Computed values

At the r²SCAN level, orthorhombic Ni3Al (trinickel aluminide) in Pmmn shows a resistivity–mean free path product along the worst axis of 16.8 ×10⁻¹⁶ Ω m².
At the r²SCAN level, rhombohedral Cu2IrBa in R-3m shows a resistivity–mean free path product along the worst axis of 57.3 ×10⁻¹⁶ Ω m².
At the r²SCAN level, CoPd12Cu3 in P4/mmm shows a resistivity–mean free path product along the worst axis of 9.63 ×10⁻¹⁶ Ω m² and a degree of spin polarization of the current of 28 %.
According to r²SCAN, orthorhombic NiFe6Ge6 in Immm has a resistivity–mean free path product along the worst axis of 44.4 ×10⁻¹⁶ Ω m².
According to r²SCAN, orthorhombic BiAuMg4 in Pmc2_1 has a resistivity–mean free path product along the worst axis of 46.9 ×10⁻¹⁶ Ω m².
According to r²SCAN, monoclinic InLa4Ge in P2_1/m has a resistivity–mean free path product along the worst axis of 55.6 ×10⁻¹⁶ Ω m² and a degree of spin polarization of the current of 7 %.
According to r²SCAN, monoclinic Sn2Zn2Au3 in C2/m has a resistivity–mean free path product along the worst axis of 15.8 ×10⁻¹⁶ Ω m².
At the r²SCAN level, hexagonal Ga2PtNiTi2 in P-6m2 shows a resistivity–mean free path product along the worst axis of 20.4 ×10⁻¹⁶ Ω m².